First-principles data

crystal; space group; theory; result
Cu6ZnSn; P21/m; r2SCAN meta-GGA; volume of the unit cell (Z = 2) 207.5 Å³
Al6N5P; P3m1; DFT (PBEsol); volume of the unit cell (Z = 1) 140.9 Å³
hcp Y; P63/mmc; DFT (PBEsol); "volume of the unit cell 62.43 Å³; number of atoms in the cell 2"
BaAgBiCl6; P-31c; r2SCAN+rVV10; volume of the unit cell (Z = 2) 531.2 Å³
Mg3NP; Pm-3m; DFT (PBEsol); "volume of the unit cell 71.59 Å³; number of formula units Z 1"
TiTaRu2; P4/mmm; MACE-MPA-0 (machine-learned potential); volume of the unit cell (Z = 1) 60.61 Å³
NaPt2AlO6; C2/m; r2SCAN+rVV10; "volume of the unit cell 253.4 Å³; number of formula units Z 2; volume per atom 12.67 Å³"
AuCuBr6; R-3; r2SCAN meta-GGA; volume of the unit cell (hexagonal axes, Z = 3) 644.9 Å³
BaMg2PNO8; P3; vdW-DF3-opt2; "volume of the unit cell (13 atoms) 187.9 Å³; volume per atom 14.46 Å³"
ZrNb3Ta2Au4; Amm2; DFT (PBEsol); volume of the unit cell (20 atoms) 352.7 Å³
Na3Cr2VO6; C2/m; r2SCAN+U; "volume of the unit cell (Z = 2) 246.7 Å³; volume per atom 10.28 Å³"
NbFePtPd; I-4m2; r2SCAN meta-GGA; "volume of the unit cell 119.2 Å³; number of formula units Z 2"
SrAuP; P-6m2; DFT (PBEsol); volume of the unit cell (3 atoms) 67.81 Å³
PbTe; P6_3/mmc; DFT (PBEsol); "volume of the unit cell 166.0 Å³; number of atoms in the cell 4"
Sn7Ge6Si3; Pm; r2SCAN+rVV10; "volume of the unit cell 430.2 Å³; number of formula units Z 1"
K2NaCdF6; P2_1/c; r2SCAN meta-GGA; "volume of the unit cell 313.6 Å³; number of atoms in the cell 20; volume per atom 15.68 Å³"